Be2Ti2C3 (space group R-3m, No. 166) was studied in r²SCAN, where its ρ(300 K) for 8 nm × 8 nm wire from r2SCAN equals 33.9 μΩ·cm.